VASP (PBE) run on Ge in Si(001) at +3.5% strain under H at Δμ = −0.6 eV finished: surface energy = 0.854 J/m², mean surface stress = 0.273 N/m, distance to a phase boundary = 0.36 eV, segregation energy = -0.0369 eV
r²SCAN run on Cs3Fe2S4 (P2/m) finished: density = 3.74 g/cm³, energy above competing phases = 26 meV/atom, cohesive energy = 3.69 eV/atom
GGA-PBEsol run on rutile GeO2, -3.6% biaxial strain in the (001) plane, other dimensions held finished: lowest optical phonon at the zone centre (negative if imaginary) = 102.5 cm⁻¹
r²SCAN run on MoRuRhAl (P4mm) finished: volume = 13.9 Å³/atom
HSE run on WTiRb2O6 (R3m) finished: calculated least direct gap = 3.95 eV
HSE06, with the vacuum from r²SCAN run on (11-20)-oriented ZrGa2ZnN4 surface (R3m) finished: surface ionisation energy by HSE06 = 5.39 eV, surface electron affinity by HSE06 = 2.47 eV
GGA-PBE run on FeTlCs2F6 (Fm-3m) finished: magnetic moment = 0.00 μB/atom
PBEsol, fully quasi-harmonic run on marcasite RuP2 finished: mean linear thermal expansion at 300 K in the full quasi-harmonic approximation by PBEsol = 5.0 10⁻⁶/K
HSE06@PBE run on HfO2 (Pca21), (100) surface, 7.8 Å film finished: surface electron affinity = 2.64 eV [lab value: HfO2 (phase not stated): surface electron affinity 2.5 eV]
r²SCAN run on Li2ThPb (Fm-3m) finished: density = 8.77 g/cm³, energy above competing phases = 224 meV/atom, cohesive energy = 3.12 eV/atom, states at Fermi level = 0.47 per eV per atom
MACE-MPA-0+D3(BJ) (machine-learned potential) run on InSbSeTe2 (R3m), two-dimensional (2D) nanosheet, 2 layers finished: cleavage energy = 0.49 J/m2
optB88-vdW run on half-Heusler PdTiGe finished: electron effective mass = 1.18 m_e
HSEsol run on SnO2, sheet, two layers, turned 180°, O over O finished: calculated smallest direct gap = 4.354 eV
GGA-PBE run on Re2Nb2TaSc (Imm2), point defect Zr_Nb, 25% Zr finished: lattice constant a = 5.305 Å, lattice constant b = 5.544 Å, lattice constant c = 7.524 Å, mean distance from the doped site to its 6 nearest neighbours = 2.745 Å, change in volume per atom = 1.730 %
r²SCAN run on AlB2-type YB2 finished: density of states within about 0.2 eV of the Fermi level = 0.288 states/eV per atom, mean Fermi velocity = 6.475 10⁵ m/s, Drude plasma energy (mean over directions) = 5.211 eV, Drude plasma energy (in the basal plane) = 5.405 eV, Drude plasma energy (along c) = 4.800 eV, resistivity times mean free path, ρλ (mean over directions) = 12.24 10⁻¹⁶ Ω m²
PET-OMAD-S (machine-learned potential) run on TaTiSi (P3m1) (remark: without LO-TO splitting) finished: highest zone-center phonon = 380 cm-1